Computed values

Ga<sub>2</sub>Al<sub>2</sub>SrS<sub>7</sub> (#2) / r²SCAN / unit-cell volume 587.7 Å³ / number of atoms in the cell 24
matlockite-type BaFBr (#129) / PBE+D3(BJ) / unit-cell volume 155.8 Å³ / number of formula units Z 2 / volume per atom 25.96 Å³
orthorhombic Bi<sub>2</sub>SiO<sub>5</sub> (#36) / r²SCAN / unit-cell volume 447.0 Å³ / number of atoms in the cell 32
Ag<sub>2</sub>CeTeO<sub>6</sub> (#148) / r²SCAN / unit-cell volume (hexagonal axes) 400.5 Å³ / number of formula units Z 3 / volume per atom 13.35 Å³
HgCdTe<sub>2</sub> (#115) / BLYP / unit-cell volume 158.0 Å³ / number of formula units Z 1
Bi<sub>2</sub>Sr<sub>2</sub>O<sub>2</sub>Se<sub>3</sub> (#12) / SevenNet-l3i5 (machine-learned potential) / unit-cell volume 455.2 Å³ / number of formula units Z 2
Pu2Pt2In (P4/mbm) / r²SCAN (remark: not the ground state) / unit-cell volume (10 atoms) 228.1 Å³
Cs2NaTlF6 (Fm-3m) / r²SCAN+rVV10 / unit-cell volume 708.4 Å³ / number of formula units Z 4
PbCl<sub>2</sub>F (#139) / HSE / unit-cell volume (Z = 4) 522.2 Å³
UTl<sub>2</sub>Se<sub>2</sub>S<sub>2</sub> (#71) / r²SCAN+rVV10 / unit-cell volume 387.2 Å³ / number of atoms in the cell 14 / volume per atom 27.66 Å³
Al<sub>3</sub>Cu<sub>2</sub>Ir (#42) / GGA-PBE / unit-cell volume 338.7 Å³ / number of atoms in the cell 24
Mo<sub>7</sub>Ta (#71) / PET-MAD-S 1.6 (machine-learned potential) / unit-cell volume (Z = 2) 256.2 Å³
Pt<sub>18</sub>Pd<sub>15</sub>CdSe<sub>30</sub> (#215) / r²SCAN / unit-cell volume (64 atoms) 1240 Å³ / volume per atom 19.38 Å³
C<sub>6</sub>H<sub>16</sub>O<sub>4</sub>P<sub>2</sub> (#2) / SevenNet-l3i5+D3(BJ) (machine-learned potential) / unit-cell volume (28 atoms) 240.3 Å³
Tl5O4F2 (C2/m) / r²SCAN+rVV10 / unit-cell volume 410.5 Å³ / number of atoms in the cell 22 / volume per atom 18.66 Å³
Al<sub>2</sub>GaPdIr<sub>2</sub>Ti<sub>3</sub> (#38) / r²SCAN / unit-cell volume (Z = 2) 273.8 Å³
Cr<sub>2</sub>BiAgO<sub>8</sub> (#82) / MACE-MPA-0 (machine-learned potential) / unit-cell volume (Z = 2) 318.1 Å³ / volume per atom 13.26 Å³
Ag2S (P21/m) / GGA-PBEsol / unit-cell volume 116.4 Å³ / number of atoms in the cell 6
AlBaGe (#187) / r²SCAN / unit-cell volume (Z = 1) 85.41 Å³
SnB (#160) / HISS / unit-cell volume (hexagonal axes) 196.0 Å³ / number of formula units Z 6
TiAlKO<sub>4</sub> (#146) / r²SCANh / unit-cell volume (hexagonal axes) 363.3 Å³ / number of atoms in the cell 21
WMo<sub>3</sub>O<sub>12</sub> (#229) / CHGNet 0.3.0 (machine-learned potential) / unit-cell volume (32 atoms) 456.8 Å³
Tc<sub>3</sub>TiO<sub>12</sub> (#229) / r²SCAN / unit-cell volume 421.1 Å³ / number of formula units Z 2
In<sub>2</sub>AsSb (#115) / SCAN / unit-cell volume 125.0 Å³ / number of atoms in the cell 4